{"compound": "Zr2HfGeO8", "space_group": "I-4", "method": "vdW-DF2", "unit-cell volume (24 atoms) [Å³]": 281.8}
{"compound": "cubic perovskite YAlO3", "method": "DFT (r2SCAN)", "unit-cell volume [Å³]": 49.90, "number of formula units Z": 1}